Calculated properties

We ran evGW0@r2SCAN on Bi2Ca5O2 in P4/mmm, no. 123 (+1.2% biaxial strain in the (001) plane) and found that its computed direct gap E_g,dir is 2.229 eV and its median energy of optical transitions is 5.314 eV.
When NaMg2AlS4 in I-42m (-2.4% biaxial strain in the (100) plane) is calculated with DFT-r2SCAN, the average volume per atom is 22.1 A^3/atom.